Computed values

We ran r²SCAN+rVV10 on amorphous H50Si50 at 2.073 g/cm³ (remark: a learned potential made the glass) and found that its vibrational contribution to the entropy at 300 K is 1.59 k_B per atom and its zero-point vibrational energy (ZPVE) is 139 meV/atom. We ran r2SCAN meta-GGA on CuSiP2 [I-42d, No. 122] and found that its convex hull distance ΔE_hull is 68 meV/atom, its cohesive energy is 4.01 eV per atom, its N(EF) is 0.59 per eV per atom, its band-structure Sommerfeld coefficient γ_band is 5.52 mJ/(mol K²) and its theoretical density is 3.60 g/cc.